First-principles data

1. InGa2P2As in No. 8: PET-OMAD-S (machine-learned potential) minimum optical phonon frequency ω_min at the Γ point (imaginary modes negative) 65.50 cm^-1, mean κ_lat (T = 300 K) 23.59 W m⁻¹ K⁻¹, orientation-averaged phonon thermal conductivity at 300 K for isotopically pure material 23.90 W m⁻¹ K⁻¹
2. CdO in P63/m: DFT (r2SCAN) minimum optical phonon frequency ω_min at the Γ point (imaginary modes negative) 39.75 cm^-1, mean κ_lat (T = 300 K) 4.465 W m⁻¹ K⁻¹, lattice thermal conductivity perpendicular to the c axis at 300 K 3.124 W m⁻¹ K⁻¹, c-axis component of the lattice thermal conductivity tensor at 300 K 7.148 W m⁻¹ K⁻¹, orientation-averaged phonon thermal conductivity at 300 K for isotopically pure material 4.532 W m⁻¹ K⁻¹
3. ZrNb3C2N2 in No. 47: PET-OMAD-S (machine-learned potential) minimum optical phonon frequency ω_min at the Γ point (imaginary modes negative) -96.44 cm^-1
4. TiNbVW in No. 216: DFT (PBEsol) minimum optical phonon frequency ω_min at the Γ point (imaginary modes negative) 166.6 cm^-1, λep 1.099, electron MFP at 300 K 1.899 nm
5. TaCoGe in No. 129: MACE-MPA-0 (machine-learned potential) minimum optical phonon frequency ω_min at the Γ point (imaginary modes negative) 83.61 cm^-1
6. L10 CoPt in No. 123, +2.4% uniaxial strain along [110], other dimensions held: DFT (r2SCAN) minimum optical phonon frequency ω_min at the Γ point (imaginary modes negative) 142.9 cm^-1
7. Ca2AgCd in No. 225: hybrid DFT (HSE06) minimum optical phonon frequency ω_min at the Γ point (imaginary modes negative) 56.29 cm^-1
8. Bi2Se2IBr in No. 6: r2SCAN+D3(BJ) minimum optical phonon frequency ω_min at the Γ point (imaginary modes negative) 38.61 cm^-1
9. CaLa2Zn3 in No. 123: DFT (PBEsol) minimum optical phonon frequency ω_min at the Γ point (imaginary modes negative) 65.98 cm^-1
10. YZrBi in No. 139, on the lattice of ScZrBi: PET-OMAD-S (machine-learned potential) minimum optical phonon frequency ω_min at the Γ point (imaginary modes negative) 68.82 cm^-1
11. Sb4AlNAs4 in I-4, -1% uniaxial strain along [110]: DFT (PBEsol) minimum optical phonon frequency ω_min at the Γ point (imaginary modes negative) 49.20 cm^-1
12. MgLa3Y2 in No. 123: SevenNet-0 (machine-learned potential) minimum optical phonon frequency ω_min at the Γ point (imaginary modes negative) 25.13 cm^-1
13. Ba2BiTaO6 in No. 12: DFT (PBEsol) minimum optical phonon frequency ω_min at the Γ point (imaginary modes negative) 63.39 cm^-1
14. 2H-SiC in P63mc, +2.4% shear strain between [11-20] and [1-100]: PET-OMAD-S (machine-learned potential) minimum optical phonon frequency ω_min at the Γ point (imaginary modes negative) 256.6 cm^-1
15. ordered ScTe0.5S0.5 in No. 160, -1% biaxial strain in the (11-20) plane: DFT (PBEsol) minimum optical phonon frequency ω_min at the Γ point (imaginary modes negative) 148.9 cm^-1
16. MgSc2GeO6 in No. 164, +0.8% biaxial strain in the (0001) plane: DFT (PBEsol) minimum optical phonon frequency ω_min at the Γ point (imaginary modes negative) 63.13 cm^-1
17. Ga3BNSb3 in Amm2, on the lattice of Ga3BNAs3: DFT (r2SCAN) minimum optical phonon frequency ω_min at the Γ point (imaginary modes negative) -33.08 cm^-1
18. irarsite (IrAsS) in No. 198: DFT (r2SCAN) minimum optical phonon frequency ω_min at the Γ point (imaginary modes negative) 129.5 cm^-1, average high-frequency dielectric constant 13.83, static refractive index n(0) averaged over directions 3.719, optical anisotropy Δn (ne − no) 0.000
19. NaAlNH in No. 186: hybrid DFT (HSE06) minimum optical phonon frequency ω_min at the Γ point (imaginary modes negative) 104.0 cm^-1
20. NbMo4Si in No. 38, +2% uniaxial strain along [001], other dimensions held: DFT (r2SCAN) minimum optical phonon frequency ω_min at the Γ point (imaginary modes negative) 99.89 cm^-1
21. Sm3CoSn in No. 221: PET-OMat-S (machine-learned potential) minimum optical phonon frequency ω_min at the Γ point (imaginary modes negative) 48.32 cm^-1
22. Ba3SSe2 in No. 164: DFT (PBEsol) minimum optical phonon frequency ω_min at the Γ point (imaginary modes negative) 62.07 cm^-1, average high-frequency dielectric constant 5.358, static refractive index n(0) averaged over directions 2.315, optical anisotropy Δn (ne − no) -0.002
23. Cu3Au-type Ni3In, +2% uniaxial strain along [110]: MACE-MPA-0 (machine-learned potential) minimum optical phonon frequency ω_min at the Γ point (imaginary modes negative) 108.8 cm^-1
24. cobalt monogermanide in No. 62: DFT (PBEsol) minimum optical phonon frequency ω_min at the Γ point (imaginary modes negative) 109.8 cm^-1
25. Ir5In in No. 189: PET-OMAD-S (machine-learned potential) minimum optical phonon frequency ω_min at the Γ point (imaginary modes negative) 107.9 cm^-1
26. RbPbIrH6 in No. 156: DFT-LDA minimum optical phonon frequency ω_min at the Γ point (imaginary modes negative) 47.87 cm^-1, average high-frequency dielectric constant 5.873, static refractive index n(0) averaged over directions 2.424, optical anisotropy Δn (ne − no) -0.555
27. LiZnAsO4 in No. 82: SevenNet-l3i5+D3(BJ) (machine-learned potential) minimum optical phonon frequency ω_min at the Γ point (imaginary modes negative) 154.0 cm^-1
28. Cu2Br3Cl in Pm: r2SCAN+D3(BJ) (remark: doubtful) minimum optical phonon frequency ω_min at the Γ point (imaginary modes negative) 47.60 cm^-1
29. C4H7BrClNS2 in Cc: PET-MAD-S 1.6 (machine-learned potential) minimum optical phonon frequency ω_min at the Γ point (imaginary modes negative) 30.23 cm^-1
30. GeSb2Se2Te2 in No. 166, +1% biaxial strain in the (10-10) plane: DFT (PBEsol) minimum optical phonon frequency ω_min at the Γ point (imaginary modes negative) 25.77 cm^-1
31. Ni3Pd in No. 139, on the lattice of Pt3Pd: MACE-MPA-0 (machine-learned potential) minimum optical phonon frequency ω_min at the Γ point (imaginary modes negative) 37.61 cm^-1
32. NiAsTe in No. 156: rVV10 minimum optical phonon frequency ω_min at the Γ point (imaginary modes negative) 96.32 cm^-1